CdZn3SiO6 (No. 160) was studied in SevenNet-0+D3(BJ) (machine-learned potential), where its lowest Γ-point phonon frequency excluding acoustic modes (imaginary reported as negative) equals 35.40 cm-1.
Nb-site Mo (Mo_Nb) in lithium hexachloroniobate (No. 148) was studied in r²SCAN+rVV10 with HSE06 band edges (remark: The perfect crystal gains by a distortion that a defect or a carrier set off in another calculation, so it is probably unstable at 0 K, and these numbers are for the undistorted form), where its number of unpaired electrons (q = +1) equals 0.00, its number of unpaired electrons (q = 0) equals 1 and its number of unpaired electrons (q = -1) equals 2.